Calculated properties

r²SCAN+rVV10 predicts that LiSiF₅ (space group C2/c) has a rigidity modulus of 10 GPa and an elastic modulus of 28 GPa.

HSE06 with spin–orbit coupling gives Ga₂CuAgTe₂Se₂ (space group C2) a σ/τ in the direction of maximum conductivity at zero doping and T = 600 K of 9.2e-05 ×10¹⁸ per Ω m s, a σ/τ in the direction of maximum conductivity at zero doping and T = 900 K of 0.0057 ×10¹⁸ per Ω m s, a second-largest principal value of intrinsic σ/τ at 600 K of 8.3e-05 ×10¹⁸ per Ω m s, a second-largest principal value of intrinsic σ/τ at 900 K of 0.0052 ×10¹⁸ per Ω m s, an undoped electrical conductivity over relaxation time along the third principal axis at 600 K of 7.4e-05 ×10¹⁸ per Ω m s and an undoped electrical conductivity over relaxation time along the third principal axis at 900 K of 0.0047 ×10¹⁸ per Ω m s.

HSE06 predicts that S substituting for O (next to 1 V) in CaV2O5 (space group Pmmn) (1 in 20) (remark: not the ground state) has a lattice constant a of 3.587 Å, a b lattice parameter of 11.30 Å, a cell length c of 5.149 Å, an average distance from the dopant site to its nearest neighbor of 2.065 Å and a relative change in mean atomic volume of 3.107 %.

r2SCAN predicts that Cu₄Pd₇Cr (space group C2/m) has a resistivity–mean free path product along the worst axis of 28.1 ×10⁻¹⁶ Ω m².

r²SCAN+U+rVV10 predicts that NiTlCsI₄ (space group P2₁/m) has a centroid of the occupied Ni 3d PDOS (E_VBM = 0) of -3.88 eV, an I 5p orbital occupancy per atom of 5.5 and a centroid of the occupied I 5p PDOS (E_VBM = 0) of -1.35 eV.

r2SCAN predicts that In₄AuPd₂ (space group R3̄m) (remark: metallic, and in good metals electrons carry most of the heat) has a B/G of 6.41, a compressional wave velocity of 3.35 km s⁻¹, a transverse acoustic velocity of 1.21 km s⁻¹, an average sound speed v_avg of 1.37 km s⁻¹, a Debye characteristic temperature of 146 K and a glass limit of κ_lat of 0.41 W m⁻¹ K⁻¹.

r²SCAN+U gives RuFeSr₄O₈ (space group Cmmm) a phonon free energy at 50 K of 54 meV/atom, a phonon free energy at 100 K of 52 meV/atom, a phonon free energy at 200 K of 40 meV/atom, a phonon free energy at 298 K of 19 meV/atom, a phonon free energy at 600 K of -82 meV/atom and a phonon free energy at 1000 K of -273 meV/atom.

revTPSS gives WTa (space group Cmmm) a density ρ of 18.39 g/cc and a DOS at EF of 0.75 per eV per atom.

r2SCAN gives PtMnBiO₆ (space group P4₂nm) a main component Vzz of the EFG tensor at Bi of 13.2 ×10²¹ V/m², a bismuth electric field gradient (EFG) asymmetry parameter of 0.99, a magnitude of the Bi quadrupole coupling constant of 135 MHz, a highest-frequency Bi NQR line of 20.6 MHz, a main component Vzz of the EFG tensor at Mn of 2.99 ×10²¹ V/m² and a manganese electric field gradient (EFG) asymmetry parameter of 0.72.

r2SCAN gives Ce2C2Cl (space group C2/c) an electronic density of states at the Fermi level N(EF) of 0.49 per eV per atom.

r2SCAN predicts that BaCu5AgP2 (space group P4/mmm) has an interband ε2 at 0.5 eV of 6.8, an interband ε2 at 0.75 eV of 11, an interband ε2 at 1 eV of 16, an interband ε2 at 1.25 eV of 16, an interband ε2 at 1.5 eV of 11 and an interband ε2 at 2 eV of 15.

r²SCAN+rVV10 gives P63/mmc Zr2InN(0001) on I-42d SiO2(101) a shortest interatomic distance across the interface of 2.11 Å.

HSE06 gives Cu₄HoBa₂O₈ (space group Cmmm) (remark: 4f moments left out) a magnitude of the largest Cu magnetic moment within atomic spheres of 0.68 μ_B.

r2SCAN predicts that Tl₃Al₂P₃O₁₂ (space group Pnma) has a main component Vzz of the EFG tensor at Al of -0.141 ×10²¹ V/m², an aluminum electric field gradient (EFG) asymmetry parameter of 0.45, a magnitude of the Al quadrupole coupling constant of 0.502 MHz and a highest-frequency Al NQR line of 0.145 MHz.

r2SCAN predicts that ScPd₃O₆ (space group Cmmm) has a Pd 4d orbital occupancy per atom of 8.2, an occupied Pd 4d band center relative to the Fermi level of -3.94 eV, a Sc 3d orbital occupancy per atom of 1.1, an occupied Sc 3d band center relative to the Fermi level of -4.82 eV, an O 2p orbital occupancy per atom of 4.9 and an occupied O 2p band center relative to the Fermi level of -4.92 eV.

r2SCAN predicts that CrMo₂VO₆ (space group R3) (at 2 GPa) has a lowest optical-branch frequency at the BZ center (negative for an imaginary mode) of 166.4 1/cm.

r²SCAN+rVV10 predicts that SnLi₃Ge₂ (space group Cmcm) has an E_form of -0.25 eV per atom.

r2SCAN gives β-Ni₄Mo a main component Vzz of the EFG tensor at Mo of -1.58 ×10²¹ V/m², a molybdenum electric field gradient (EFG) asymmetry parameter of 0.00, a magnitude of the Mo quadrupole coupling constant of 0.841 MHz, a highest-frequency Mo NQR line of 0.252 MHz, a main component Vzz of the EFG tensor at Ni of -1.82 ×10²¹ V/m² and a nickel electric field gradient (EFG) asymmetry parameter of 0.53.

PBEsol predicts that InAgMg₂S₄ (space group I4̄2m) has a compression modulus of 60 GPa.

r2SCAN predicts that PtPd₅Ti₆ (space group Immm) has an E_form of -0.62 eV per atom.

r²SCAN+rVV10 gives Sn₂Cs₂O₃ (space group Pnma) a B/G of 1.61, a compressional wave velocity of 2.51 km s⁻¹, a transverse acoustic velocity of 1.46 km s⁻¹, an average sound speed v_avg of 1.62 km s⁻¹, a Debye characteristic temperature of 163 K and a glass limit of κ_lat of 0.34 W m⁻¹ K⁻¹.

r2SCAN predicts that Zn2(SO3)(SO4) (space group P-1) (at 300 K) has a lattice thermal conductivity of 1.7 W m⁻¹ K⁻¹, a κL (isotopically pure) of 1.7 W m⁻¹ K⁻¹, a lattice thermal conductivity at a grain size of 100 nm of 1.4 W m⁻¹ K⁻¹, a phononic thermal diffusivity of 0.73 mm²/s, a CV/V of 2.30 MJ/(m³ K) and a specific-heat-weighted anharmonic phonon linewidth in percent of frequency of 4.7.

r²SCAN+U predicts that MoSrTlF₆ (space group P3̄1c) has an atomic volume of 19.4 A^3/atom.

r2SCAN predicts that GaZn₂CuTe₄ (space group I4̄2m) has a calculated Kane energy at the minimum direct band gap of 3.33 eV.

HSE12s gives Pd₃TeSSe₄ (space group P3m1) a density of states N(E) averaged over approximately EF ± 0.2 eV of 0.318 states/eV per atom.

r²SCAN+rVV10 gives the NiSi (001) (Pnma)/ZnPtF₆ (011̄2) (R3̄) interface (remark: this method failed a lab check: work of separation) a work of separation (WoS) of 2.43 J/m².

r2SCAN gives Fe₂Ni₂B metallic glass (remark: a learned potential made the glass; this method failed its lab check) a vibrational thermal conductivity at 300 K of 0.92 W m⁻¹ K⁻¹.

r²SCAN with HSE06 band edges gives an Ag vacancy defect in GaZnAgS₃ (space group Cm) (in the growth that favours it most) (remark: further charges may be stable) a formation energy ΔEf with the Fermi level at the center of the bandgap of 0.09 eV.

r2SCAN gives AuIrHf₂ (space group P4/mmm) a DOS at EF with SOC of 0.69 per eV per atom.

the Bethe-Salpeter equation (on r²SCAN's bands) gives Ta₃Sc₂CoBa₆O₁₈ (space group P3̄m1) a S1 exciton binding energy (BSE) of 1.882 eV and an E(S1) − E(T1) of 684.1 meV.

r2SCAN gives Ga₂Ca₃P₄ (space group C2/c) an energy above the ground-state hull of 0.0 meV/atom, an E_coh per atom of 3.88 eV per atom and a density ρ of 3.18 g/cc. In experiments on it, the density is 3.174 g/cm³ (monoclinic, single crystal, 200 K, X-ray density).

r2SCAN predicts that SnIn₂Mg₆ (space group P4₂/mnm) has a shortest Mg–Sn bond length of 3.06 Å and a shortest Mg–In bond length of 3.10 Å.